crystal, symmetry, method, volume of the unit cell (Z = 2) [Å³], volume per atom [Å³]
CaCrP, "P4/nmm, #129", r²SCAN+rVV10, 114.1, 19.01